Calculations on CuMoO₄-III (-4.5% equibiaxial strain in (010)) with r²SCAN (remark: not the ground state; doubtful: two programs disagree under PBEsol) yield a largest local magnetic moment (spin contribution) of 0.684 Bohr magnetons and an energy relative to the unstrained structure of 31.38 meV per atom.
Calculations on CsNiBr₃ (space group P6₃/mmc) with mBEEF yield a largest local magnetic moment (spin contribution) of 1.540 Bohr magnetons.
Calculations on the KGdTe₄(100) surface (space group P4/nbm) (13.5-Å-thick slab) with r²SCAN yield a largest local magnetic moment (spin contribution) of 7.099 Bohr magnetons.
With HSE, we obtain for MnS6F2 (space group C2/m) (-2.4% biaxial strain in the (010) plane) a largest local magnetic moment (spin contribution) of 4.233 Bohr magnetons.
Calculations on Fe₂Ga₂S₅ (space group P3̄m1) ([112̄0] axis strained uniaxially by +2.4%) with HSE (remark: not the ground state) yield a largest local magnetic moment (spin contribution) of 3.626 Bohr magnetons.
With B3LYP, we obtain for BaOsF₆ (space group R3̄m) (under an applied pressure of 10 GPa) a largest local magnetic moment (spin contribution) of 1.018 Bohr magnetons.
Calculations on K₂FeGeTe₄ (space group I4̄2m) ([001] axis strained uniaxially by -0.5%) with M06-SX yield a largest local magnetic moment (spin contribution) of 3.636 Bohr magnetons, an energy relative to the unstrained structure of 0.287 meV per atom and a uniaxial stress (tension positive) of -0.275 GPa.
With rVV10, we obtain for a sheet of MnPtSe4 (space group C2/m) (2 layers) (remark: not the ground state) a largest local magnetic moment (spin contribution) of 2.990 Bohr magnetons.
Calculations on the CsGdTe₄(100) surface (space group P4/nbm) (10.2-Å-thick slab) with HISS yield a largest local magnetic moment (spin contribution) of 7.102 Bohr magnetons.
With r²SCAN, we obtain for the MgSnFeF₆(100) surface (space group C2) (5.3-Å-thick slab) a largest local magnetic moment (spin contribution) of 3.443 Bohr magnetons.
With HSE12, we obtain for the Mn₂CuAs₂O₈(001) surface (space group P1̄) (18.5-Å-thick slab) a largest local magnetic moment (spin contribution) of 4.376 Bohr magnetons.
With BEEF-vdW, we obtain for BaSrMnZn₂As₂O₂ (space group I4mm) (-0.5% equibiaxial strain in (001)) a largest local magnetic moment (spin contribution) of 4.218 Bohr magnetons.
Calculations on MgTl2MnF6 (space group Fm-3m) with SOGGA yield a largest local magnetic moment (spin contribution) of 4.554 Bohr magnetons.
With HSE, we obtain for Sr₂V₂O₅ (space group Pmmm) a largest local magnetic moment (spin contribution) of 1.455 Bohr magnetons.
Calculations on RbCoBiCl₆ (space group P312) with HISS yield a largest local magnetic moment (spin contribution) of 2.770 Bohr magnetons.
Calculations on Nb_Si in β-K2SO4-type Ba₂SiO₄ (on 1 of 4 sublattice sites) with GGA-PBEsol (remark: doubtful: two programs disagree under PBEsol) yield a largest local magnetic moment (spin contribution) of 0.186 Bohr magnetons.
Calculations on Ba2ScFeO6 (space group P4/mmm) (P4/mmm order with 67% unlike pairs) with GGA-PBEsol yield a largest local magnetic moment (spin contribution) of 2.415 Bohr magnetons and an E − E(Fm3̄m ordering) of 29.53 meV per atom.
Calculations on Fe (space group Fm3̄m) ([111] axis strained uniaxially by +1%) with PBEsol+SOC (remark: doubtful) yield a largest local magnetic moment (spin contribution) of 0.431 Bohr magnetons. Experiment gives unstrained Fe (γ (fcc), Fm-3m) an ordered moment of 0.7 μB (for Fe, approximate, metastable γ-Fe at low temperature).
With HSE, we obtain for TbTe (space group Fm3̄m) (-1% equibiaxial strain in (110)) a largest local magnetic moment (spin contribution) of 5.979 Bohr magnetons.
With PBEsol+SOC, we obtain for CeBr₃ (space group P6₃/m) a largest local magnetic moment (spin contribution) of 0.925 Bohr magnetons and a maximum absolute site-resolved orbital moment m_orb of 0.870 Bohr magnetons.
Calculations on a two-dimensional (2D) nanosheet of VSn₂Se₆ (space group C2/m) (1 monolayer) with HSE06+D3(BJ) yield a largest local magnetic moment (spin contribution) of 1.439 Bohr magnetons.
With HSE, we obtain for VTe (space group Cmcm) a largest local magnetic moment (spin contribution) of 2.437 Bohr magnetons.
With GGA-PBEsol, we obtain for the (11-20) surface of NiAgF2 (space group R-3m) (5.8 Å film) a largest local magnetic moment (spin contribution) of 1.645 Bohr magnetons.
Calculations on Na₃CrBr₆ (space group P3̄1c) with r2SCAN+rVV10 yield a largest local magnetic moment (spin contribution) of 2.872 Bohr magnetons.